First-principles data

When Mo2Te3Se (space group P-6m2) is calculated with r2SCAN+rVV10, the 50 K vibrational entropy is 21.0 J/(mol K), the 100 K vibrational entropy is 67.8 J/(mol K), the 200 K vibrational entropy is 147.6 J/(mol K), the 298 K vibrational entropy is 201.6 J/(mol K), the 600 K vibrational entropy is 303.0 J/(mol K) and the 1000 K vibrational entropy is 378.6 J/(mol K).
When titanium selenide (Ti₂Se) (space group Pnnm) is calculated with DFT (r2SCAN), the 50 K vibrational entropy is 3.6 J/(mol K), the 100 K vibrational entropy is 19.8 J/(mol K), the 200 K vibrational entropy is 54.6 J/(mol K), the 298 K vibrational entropy is 80.4 J/(mol K), the 600 K vibrational entropy is 130.2 J/(mol K) and the 1000 K vibrational entropy is 168.0 J/(mol K).
When Rb2KNi2F7 (space group I4/mmm) is calculated with r2SCAN+U, the 50 K vibrational entropy is 28 J/(mol K), the 100 K vibrational entropy is 103 J/(mol K), the 200 K vibrational entropy is 242 J/(mol K), the 298 K vibrational entropy is 343 J/(mol K), the 600 K vibrational entropy is 541 J/(mol K) and the 1000 K vibrational entropy is 691 J/(mol K).
Measurements on SnSO4 (Pnma) find a standard entropy of 33.12 cal/(mol K) (298 K). We ran r2SCAN+rVV10 on SnSO₄ (space group P-1) and found that its 50 K vibrational entropy is 19.8 J/(mol K), its 100 K vibrational entropy is 50.4 J/(mol K), its 200 K vibrational entropy is 99.0 J/(mol K), its 298 K vibrational entropy is 135.6 J/(mol K), its 600 K vibrational entropy is 217.2 J/(mol K) and its 1000 K vibrational entropy is 286.8 J/(mol K).
In the lab, BaSe (Fm-3m) shows a standard entropy of 89.6 J/(mol K) (298 K). We ran r2SCAN+rVV10 on barium selenide (BaSe) (space group Pm-3m) and found that its 50 K vibrational entropy is 19.0 J/(mol K), its 100 K vibrational entropy is 44.6 J/(mol K), its 200 K vibrational entropy is 76.4 J/(mol K), its 298 K vibrational entropy is 95.8 J/(mol K), its 600 K vibrational entropy is 130.2 J/(mol K) and its 1000 K vibrational entropy is 155.6 J/(mol K).
When bismuth gallium chromium sulfide (BiGaCr₂S₆) (space group P2₁/m) is calculated with DFT (r2SCAN), the 50 K vibrational entropy is 28 J/(mol K), the 100 K vibrational entropy is 82 J/(mol K), the 200 K vibrational entropy is 193 J/(mol K), the 298 K vibrational entropy is 277 J/(mol K), the 600 K vibrational entropy is 441 J/(mol K) and the 1000 K vibrational entropy is 567 J/(mol K).
When LaCu3Rh4O12 (space group Im-3) is calculated with DFT (r2SCAN), the 50 K vibrational entropy is 18 J/(mol K), the 100 K vibrational entropy is 82 J/(mol K), the 200 K vibrational entropy is 234 J/(mol K), the 298 K vibrational entropy is 370 J/(mol K), the 600 K vibrational entropy is 668 J/(mol K) and the 1000 K vibrational entropy is 910 J/(mol K).
When KCuPO₄ (space group Cmce) is calculated with DFT (r2SCAN), the 50 K vibrational entropy is 14.0 J/(mol K), the 100 K vibrational entropy is 44.8 J/(mol K), the 200 K vibrational entropy is 100.8 J/(mol K), the 298 K vibrational entropy is 144.9 J/(mol K), the 600 K vibrational entropy is 243.6 J/(mol K) and the 1000 K vibrational entropy is 326.2 J/(mol K).
When ordered In₁.₅Ga₀.₅O₃ (space group R-3) is calculated with DFT (r2SCAN), the 50 K vibrational entropy is 5.5 J/(mol K), the 100 K vibrational entropy is 22.5 J/(mol K), the 200 K vibrational entropy is 62.5 J/(mol K), the 298 K vibrational entropy is 98.0 J/(mol K), the 600 K vibrational entropy is 174.0 J/(mol K) and the 1000 K vibrational entropy is 235.0 J/(mol K).
We ran DFT (r2SCAN) on samarium copper antimonide (Sm₃Cu₃Sb₄) (space group I-43d) and found that its 50 K vibrational entropy is 50 J/(mol K), its 100 K vibrational entropy is 154 J/(mol K), its 200 K vibrational entropy is 303 J/(mol K), its 298 K vibrational entropy is 398 J/(mol K), its 600 K vibrational entropy is 570 J/(mol K) and its 1000 K vibrational entropy is 696 J/(mol K).
When ZnS₂O₆·6H₂O (space group P-1) is calculated with r2SCAN+rVV10, the 50 K vibrational entropy is 54 J/(mol K), the 100 K vibrational entropy is 135 J/(mol K), the 200 K vibrational entropy is 289 J/(mol K), the 298 K vibrational entropy is 418 J/(mol K), the 600 K vibrational entropy is 716 J/(mol K) and the 1000 K vibrational entropy is 977 J/(mol K).
Experimentally, MnS (α, Fm-3m) has a standard entropy of 78.2 J/(mol K) (298.15 K). When beta-MnS (space group F-43m) is calculated with DFT (r2SCAN), the 50 K vibrational entropy is 7.4 J/(mol K), the 100 K vibrational entropy is 20.8 J/(mol K), the 200 K vibrational entropy is 44.4 J/(mol K), the 298 K vibrational entropy is 61.6 J/(mol K), the 600 K vibrational entropy is 94.8 J/(mol K) and the 1000 K vibrational entropy is 119.8 J/(mol K).
We ran DFT (r2SCAN) on InGaTeO₆ (space group P-31c) and found that its 50 K vibrational entropy is 7.2 J/(mol K), its 100 K vibrational entropy is 33.3 J/(mol K), its 200 K vibrational entropy is 96.3 J/(mol K), its 298 K vibrational entropy is 153.9 J/(mol K), its 600 K vibrational entropy is 284.4 J/(mol K) and its 1000 K vibrational entropy is 392.4 J/(mol K).
When SnHPO₃ (space group Cc) is calculated with r2SCAN+rVV10, the 50 K vibrational entropy is 15.0 J/(mol K), the 100 K vibrational entropy is 39.0 J/(mol K), the 200 K vibrational entropy is 81.6 J/(mol K), the 298 K vibrational entropy is 114.6 J/(mol K), the 600 K vibrational entropy is 190.2 J/(mol K) and the 1000 K vibrational entropy is 256.8 J/(mol K).
We ran r2SCAN+rVV10 on PdH₂S₄O₁₄ (space group P2₁/c) and found that its 50 K vibrational entropy is 40 J/(mol K), its 100 K vibrational entropy is 109 J/(mol K), its 200 K vibrational entropy is 237 J/(mol K), its 298 K vibrational entropy is 346 J/(mol K), its 600 K vibrational entropy is 605 J/(mol K) and its 1000 K vibrational entropy is 836 J/(mol K).
When TaFeSi (space group Pnma) is calculated with DFT (r2SCAN), the 50 K vibrational entropy is 5.1 J/(mol K), the 100 K vibrational entropy is 21.6 J/(mol K), the 200 K vibrational entropy is 53.7 J/(mol K), the 298 K vibrational entropy is 78.3 J/(mol K), the 600 K vibrational entropy is 126.9 J/(mol K) and the 1000 K vibrational entropy is 164.4 J/(mol K).
We ran DFT (r2SCAN) on Ba₂Zn₂AsPO (space group Cm) and found that its 50 K vibrational entropy is 32.2 J/(mol K), its 100 K vibrational entropy is 93.1 J/(mol K), its 200 K vibrational entropy is 187.6 J/(mol K), its 298 K vibrational entropy is 251.3 J/(mol K), its 600 K vibrational entropy is 369.6 J/(mol K) and its 1000 K vibrational entropy is 457.8 J/(mol K).
We ran DFT (r2SCAN) on Ag₂TiI₆O₁₈ (space group R-3) and found that its 50 K vibrational entropy is 97 J/(mol K), its 100 K vibrational entropy is 240 J/(mol K), its 200 K vibrational entropy is 486 J/(mol K), its 298 K vibrational entropy is 680 J/(mol K), its 600 K vibrational entropy is 1088 J/(mol K) and its 1000 K vibrational entropy is 1418 J/(mol K).
We ran DFT (r2SCAN) on Sr2Cu(PO4)2 (space group C2/m) and found that its 50 K vibrational entropy is 20 J/(mol K), its 100 K vibrational entropy is 70 J/(mol K), its 200 K vibrational entropy is 170 J/(mol K), its 298 K vibrational entropy is 251 J/(mol K), its 600 K vibrational entropy is 432 J/(mol K) and its 1000 K vibrational entropy is 584 J/(mol K).
We ran r2SCAN+U on Sr2MnO4 (space group I4/mmm) and found that its 50 K vibrational entropy is 7.0 J/(mol K), its 100 K vibrational entropy is 32.9 J/(mol K), its 200 K vibrational entropy is 93.8 J/(mol K), its 298 K vibrational entropy is 145.6 J/(mol K), its 600 K vibrational entropy is 254.1 J/(mol K) and its 1000 K vibrational entropy is 340.2 J/(mol K).
We ran DFT (r2SCAN) on K₃PuO₄(OH)₂·2H₂O (space group P2₁/c) and found that its 50 K vibrational entropy is 36 J/(mol K), its 100 K vibrational entropy is 112 J/(mol K), its 200 K vibrational entropy is 245 J/(mol K), its 298 K vibrational entropy is 349 J/(mol K), its 600 K vibrational entropy is 572 J/(mol K) and its 1000 K vibrational entropy is 761 J/(mol K).
We ran DFT (r2SCAN) on Cd2GeAs4 (space group Pnma) and found that its 50 K vibrational entropy is 42.7 J/(mol K), its 100 K vibrational entropy is 107.1 J/(mol K), its 200 K vibrational entropy is 203.7 J/(mol K), its 298 K vibrational entropy is 268.1 J/(mol K), its 600 K vibrational entropy is 387.1 J/(mol K) and its 1000 K vibrational entropy is 475.3 J/(mol K).
When ordered Ba₀.₅Ca₀.₅Ga₂O₄ (space group P-31m) is calculated with DFT (r2SCAN), the 50 K vibrational entropy is 14.7 J/(mol K), the 100 K vibrational entropy is 46.2 J/(mol K), the 200 K vibrational entropy is 107.1 J/(mol K), the 298 K vibrational entropy is 156.1 J/(mol K), the 600 K vibrational entropy is 261.1 J/(mol K) and the 1000 K vibrational entropy is 346.5 J/(mol K).
We ran DFT (r2SCAN) on Sm2O2Te (space group I4/mmm) and found that its 50 K vibrational entropy is 20.0 J/(mol K), its 100 K vibrational entropy is 55.5 J/(mol K), its 200 K vibrational entropy is 110.5 J/(mol K), its 298 K vibrational entropy is 151.5 J/(mol K), its 600 K vibrational entropy is 231.5 J/(mol K) and its 1000 K vibrational entropy is 294.0 J/(mol K).
We ran r2SCAN+U on lanthanum copper cobalt oxide (LaCu₃Co₄O₁₂) (space group Im-3) and found that its 50 K vibrational entropy is 8 J/(mol K), its 100 K vibrational entropy is 48 J/(mol K), its 200 K vibrational entropy is 172 J/(mol K), its 298 K vibrational entropy is 296 J/(mol K), its 600 K vibrational entropy is 584 J/(mol K) and its 1000 K vibrational entropy is 824 J/(mol K).
In the lab, BiI (C2/m) shows a standard entropy of 29.5 cal/(mol K) (298 K). We ran r2SCAN+rVV10 on beta-BiI and found that its 50 K vibrational entropy is 29.0 J/(mol K), its 100 K vibrational entropy is 57.0 J/(mol K), its 200 K vibrational entropy is 89.6 J/(mol K), its 298 K vibrational entropy is 109.0 J/(mol K), its 600 K vibrational entropy is 143.8 J/(mol K) and its 1000 K vibrational entropy is 169.2 J/(mol K).
We ran r2SCAN+rVV10 on barium gadolinium cadmium sulfide (Ba₄Gd₂Cd₃S₁₀) (space group Cmc2₁) and found that its 50 K vibrational entropy is 101 J/(mol K), its 100 K vibrational entropy is 266 J/(mol K), its 200 K vibrational entropy is 522 J/(mol K), its 298 K vibrational entropy is 695 J/(mol K), its 600 K vibrational entropy is 1016 J/(mol K) and its 1000 K vibrational entropy is 1256 J/(mol K).
When barium iron phosphide (BaFe₂P₂) (space group I4/mmm) is calculated with DFT (r2SCAN), the 50 K vibrational entropy is 15.0 J/(mol K), the 100 K vibrational entropy is 47.5 J/(mol K), the 200 K vibrational entropy is 106.5 J/(mol K), the 298 K vibrational entropy is 149.5 J/(mol K), the 600 K vibrational entropy is 232.0 J/(mol K) and the 1000 K vibrational entropy is 295.0 J/(mol K).
When calcium magnesium phosphide (CaMg₅P₄) (space group P-3m1) is calculated with DFT (r2SCAN), the 50 K vibrational entropy is 13 J/(mol K), the 100 K vibrational entropy is 61 J/(mol K), the 200 K vibrational entropy is 170 J/(mol K), the 298 K vibrational entropy is 254 J/(mol K), the 600 K vibrational entropy is 418 J/(mol K) and the 1000 K vibrational entropy is 543 J/(mol K).
When BaB2S4 (space group Cc) is calculated with DFT (r2SCAN), the 50 K vibrational entropy is 23.8 J/(mol K), the 100 K vibrational entropy is 60.9 J/(mol K), the 200 K vibrational entropy is 123.9 J/(mol K), the 298 K vibrational entropy is 172.9 J/(mol K), the 600 K vibrational entropy is 277.2 J/(mol K) and the 1000 K vibrational entropy is 361.9 J/(mol K).
We ran DFT (r2SCAN) on Sr2(CN2)Cl2 (space group C2/m) and found that its 50 K vibrational entropy is 18.9 J/(mol K), its 100 K vibrational entropy is 64.4 J/(mol K), its 200 K vibrational entropy is 140.0 J/(mol K), its 298 K vibrational entropy is 193.9 J/(mol K), its 600 K vibrational entropy is 298.9 J/(mol K) and its 1000 K vibrational entropy is 381.5 J/(mol K).
When La₂Te₄O₁₁ (space group C2/c) is calculated with DFT (r2SCAN), the 50 K vibrational entropy is 44 J/(mol K), the 100 K vibrational entropy is 134 J/(mol K), the 200 K vibrational entropy is 296 J/(mol K), the 298 K vibrational entropy is 422 J/(mol K), the 600 K vibrational entropy is 682 J/(mol K) and the 1000 K vibrational entropy is 889 J/(mol K).